triclinic La2Ti3O9 in P-1, holes by r2SCAN with spin–orbit coupling -> Seebeck coefficient at 300 K (doping 1e+18 per cm³) 694 μV/K, Seebeck coefficient at 300 K (doping 1e+19 per cm³) 496 μV/K, Seebeck coefficient at 300 K (doping 1e+20 per cm³) 298 μV/K, Seebeck coefficient at 300 K (doping 1e+21 per cm³) 108 μV/K
triclinic Ba6Nb2O11 in P1, holes by HSE06 with spin–orbit coupling (remark: The holes are so heavy that they may hop rather than move in bands, which the calculation assumes) -> Seebeck coefficient at 300 K (doping 1e+18 per cm³) 747 μV/K, Seebeck coefficient at 300 K (doping 1e+19 per cm³) 548 μV/K, Seebeck coefficient at 300 K (doping 1e+20 per cm³) 349 μV/K, Seebeck coefficient at 300 K (doping 1e+21 per cm³) 143 μV/K
CuPN2 in I-42d, holes by HSE06 with spin–orbit coupling -> Seebeck coefficient at 300 K (doping 1e+18 per cm³) 742 μV/K, Seebeck coefficient at 300 K (doping 1e+19 per cm³) 544 μV/K, Seebeck coefficient at 300 K (doping 1e+20 per cm³) 349 μV/K, Seebeck coefficient at 300 K (doping 1e+21 per cm³) 172 μV/K
soddyite (U2SiO8·2H2O), electrons by HSE06 with spin–orbit coupling (remark: The electrons are so heavy that they may hop rather than move in bands, which the calculation assumes) -> Seebeck coefficient at 300 K (doping 1e+18 per cm³) -770 μV/K, Seebeck coefficient at 300 K (doping 1e+19 per cm³) -572 μV/K, Seebeck coefficient at 300 K (doping 1e+20 per cm³) -374 μV/K, Seebeck coefficient at 300 K (doping 1e+21 per cm³) -178 μV/K
monoclinic In3AsP2 in Cc, electrons by r2SCAN with spin–orbit coupling -> Seebeck coefficient at 300 K (doping 1e+18 per cm³) -148 μV/K, Seebeck coefficient at 300 K (doping 1e+19 per cm³) -46 μV/K
SrSnS3 in Pnma, holes by HSE06 with spin–orbit coupling -> Seebeck coefficient at 300 K (doping 1e+18 per cm³) 613 μV/K, Seebeck coefficient at 300 K (doping 1e+19 per cm³) 415 μV/K, Seebeck coefficient at 300 K (doping 1e+20 per cm³) 218 μV/K, Seebeck coefficient at 300 K (doping 1e+21 per cm³) 52 μV/K
monoclinic BaP3 in C2/m, holes by r2SCAN with spin–orbit coupling (remark: The undoped crystal's own electrons and holes change the coefficient by 10 μV/K or more up to 10¹⁸ per cm³ at 600 K and up to 10¹⁹ at 900 K, and the second set's often at heavier doping and lower temperature too. Those values, of which some even have their sign reversed, hang on the gap, and on giving electrons and holes the same relaxation time. r2SCAN usually makes a gap too narrow. HSE06 gives these bands a gap of 1.16 eV) -> Seebeck coefficient at 300 K (doping 1e+18 per cm³) 592 μV/K, Seebeck coefficient at 300 K (doping 1e+19 per cm³) 396 μV/K, Seebeck coefficient at 300 K (doping 1e+20 per cm³) 214 μV/K, Seebeck coefficient at 300 K (doping 1e+21 per cm³) 94 μV/K
Ca3SnF2 in Cmcm, electrons by r2SCAN with spin–orbit coupling (remark: The undoped crystal's own electrons and holes change the coefficient by 10 μV/K or more up to 10¹⁸ per cm³ at 900 K, and the second set's often at heavier doping and lower temperature too. Those values hang on the gap, and on giving electrons and holes the same relaxation time. r2SCAN usually makes a gap too narrow. HSE06 gives these bands a gap of 1.39 eV) -> Seebeck coefficient at 300 K (doping 1e+18 per cm³) -563 μV/K, Seebeck coefficient at 300 K (doping 1e+19 per cm³) -367 μV/K, Seebeck coefficient at 300 K (doping 1e+20 per cm³) -182 μV/K, Seebeck coefficient at 300 K (doping 1e+21 per cm³) -73 μV/K
orthorhombic TaO(PO4) in Pnma, electrons by r2SCAN with spin–orbit coupling -> Seebeck coefficient at 300 K (doping 1e+18 per cm³) -638 μV/K, Seebeck coefficient at 300 K (doping 1e+19 per cm³) -441 μV/K, Seebeck coefficient at 300 K (doping 1e+20 per cm³) -254 μV/K, Seebeck coefficient at 300 K (doping 1e+21 per cm³) -78 μV/K
TiSnO4 in I-4m2, holes by HSE06 with spin–orbit coupling -> Seebeck coefficient at 300 K (doping 1e+18 per cm³) 740 μV/K, Seebeck coefficient at 300 K (doping 1e+19 per cm³) 541 μV/K, Seebeck coefficient at 300 K (doping 1e+20 per cm³) 344 μV/K, Seebeck coefficient at 300 K (doping 1e+21 per cm³) 154 μV/K
tetragonal ordered ZnSe0.2S0.8 in I-4m2, holes by r2SCAN with spin–orbit coupling -> Seebeck coefficient at 300 K (doping 1e+18 per cm³) 511 μV/K, Seebeck coefficient at 300 K (doping 1e+19 per cm³) 321 μV/K, Seebeck coefficient at 300 K (doping 1e+20 per cm³) 167 μV/K, Seebeck coefficient at 300 K (doping 1e+21 per cm³) 62 μV/K
triclinic CaWON2 in P1, holes by HSE06 with spin–orbit coupling -> Seebeck coefficient at 300 K (doping 1e+18 per cm³) 587 μV/K, Seebeck coefficient at 300 K (doping 1e+19 per cm³) 389 μV/K, Seebeck coefficient at 300 K (doping 1e+20 per cm³) 198 μV/K, Seebeck coefficient at 300 K (doping 1e+21 per cm³) 52 μV/K
monoclinic CuAuTeSe3 in P21/m, electrons by HSE06 with spin–orbit coupling -> Seebeck coefficient at 300 K (doping 1e+18 per cm³) -398 μV/K, Seebeck coefficient at 300 K (doping 1e+19 per cm³) -206 μV/K, Seebeck coefficient at 300 K (doping 1e+20 per cm³) -64 μV/K
tetragonal BaAu2F8 in I-4, holes by r2SCAN with spin–orbit coupling (remark: The holes are so heavy that they may hop rather than move in bands, which the calculation assumes) -> Seebeck coefficient at 300 K (doping 1e+18 per cm³) 783 μV/K, Seebeck coefficient at 300 K (doping 1e+19 per cm³) 585 μV/K, Seebeck coefficient at 300 K (doping 1e+20 per cm³) 386 μV/K, Seebeck coefficient at 300 K (doping 1e+21 per cm³) 186 μV/K
Ag2ZrTeO6 in R-3, electrons by r2SCAN with spin–orbit coupling -> Seebeck coefficient at 300 K (doping 1e+18 per cm³) -370 μV/K, Seebeck coefficient at 300 K (doping 1e+19 per cm³) -190 μV/K, Seebeck coefficient at 300 K (doping 1e+20 per cm³) -108 μV/K, Seebeck coefficient at 300 K (doping 1e+21 per cm³) -39 μV/K
rhombohedral As2Te2Se in R-3m, holes by HSE06 with spin–orbit coupling -> Seebeck coefficient at 300 K (doping 1e+18 per cm³) 520 μV/K, Seebeck coefficient at 300 K (doping 1e+19 per cm³) 325 μV/K, Seebeck coefficient at 300 K (doping 1e+20 per cm³) 156 μV/K, Seebeck coefficient at 300 K (doping 1e+21 per cm³) 56 μV/K
tetragonal Zr2Ni2AlBi in I-42d, holes by r2SCAN with spin–orbit coupling (remark: The undoped crystal's own electrons and holes change the coefficient by 10 μV/K or more up to 10¹⁹ per cm³ at 600 K and up to 10²⁰ at 900 K, and the second set's often at heavier doping and lower temperature too. Those values, of which some even have their sign reversed, hang on the gap, and on giving electrons and holes the same relaxation time. HSE06 gives these bands a gap of 0.68 eV) -> Seebeck coefficient at 300 K (doping 1e+18 per cm³) 721 μV/K, Seebeck coefficient at 300 K (doping 1e+19 per cm³) 523 μV/K, Seebeck coefficient at 300 K (doping 1e+20 per cm³) 327 μV/K, Seebeck coefficient at 300 K (doping 1e+21 per cm³) 148 μV/K
In2S3 in I41/amd, electrons by HSE06 with spin–orbit coupling -> Seebeck coefficient at 300 K (doping 1e+18 per cm³) -280 μV/K, Seebeck coefficient at 300 K (doping 1e+19 per cm³) -111 μV/K, Seebeck coefficient at 300 K (doping 1e+20 per cm³) -29 μV/K
monoclinic Na(CH4ON2)Cl·H2O in C2, holes by r2SCAN with spin–orbit coupling (remark: The holes are so heavy that they may hop rather than move in bands, which the calculation assumes) -> Seebeck coefficient at 300 K (doping 1e+18 per cm³) 746 μV/K, Seebeck coefficient at 300 K (doping 1e+19 per cm³) 547 μV/K, Seebeck coefficient at 300 K (doping 1e+20 per cm³) 349 μV/K, Seebeck coefficient at 300 K (doping 1e+21 per cm³) 159 μV/K
alpha-ThP2O7, electrons by HSE06 with spin–orbit coupling -> Seebeck coefficient at 300 K (doping 1e+18 per cm³) -407 μV/K, Seebeck coefficient at 300 K (doping 1e+19 per cm³) -217 μV/K, Seebeck coefficient at 300 K (doping 1e+20 per cm³) -68 μV/K
rhombohedral CsDyS2 in R-3m, holes by r2SCAN with spin–orbit coupling -> Seebeck coefficient at 300 K (doping 1e+18 per cm³) 525 μV/K, Seebeck coefficient at 300 K (doping 1e+19 per cm³) 332 μV/K, Seebeck coefficient at 300 K (doping 1e+20 per cm³) 168 μV/K, Seebeck coefficient at 300 K (doping 1e+21 per cm³) 68 μV/K
tetragonal In2MoO6 in P42/mnm, electrons by HSE06 with spin–orbit coupling -> Seebeck coefficient at 300 K (doping 1e+18 per cm³) -454 μV/K, Seebeck coefficient at 300 K (doping 1e+19 per cm³) -260 μV/K, Seebeck coefficient at 300 K (doping 1e+20 per cm³) -99 μV/K, Seebeck coefficient at 300 K (doping 1e+21 per cm³) -29 μV/K
pseudocubic Si3P4 in P-43m, holes by r2SCAN with spin–orbit coupling (remark: The undoped crystal's own electrons and holes change the coefficient by 10 μV/K or more up to 10¹⁸ per cm³ at 600 K and up to 10¹⁹ at 900 K, and the second set's often at heavier doping and lower temperature too. Those values hang on the gap, and on giving electrons and holes the same relaxation time. r2SCAN usually makes a gap too narrow. HSE06 gives these bands a gap of 1.02 eV) -> Seebeck coefficient at 300 K (doping 1e+18 per cm³) 604 μV/K, Seebeck coefficient at 300 K (doping 1e+19 per cm³) 411 μV/K, Seebeck coefficient at 300 K (doping 1e+20 per cm³) 239 μV/K, Seebeck coefficient at 300 K (doping 1e+21 per cm³) 89 μV/K
trigonal P2TeO6F2 in P-3, electrons by HSE06 with spin–orbit coupling (remark: The electrons are so heavy that they may hop rather than move in bands, which the calculation assumes) -> Seebeck coefficient at 300 K (doping 1e+18 per cm³) -710 μV/K, Seebeck coefficient at 300 K (doping 1e+19 per cm³) -512 μV/K, Seebeck coefficient at 300 K (doping 1e+20 per cm³) -315 μV/K, Seebeck coefficient at 300 K (doping 1e+21 per cm³) -129 μV/K